First-principles data

Task: estimate the r2SCAN result for Ni4ZrSc5 (space group P4/mmm, No. 123).
Answer: first-neighbor distance r(Sc–Ni) 2.72 Å and closest Zr–Zr contact distance 3.16 Å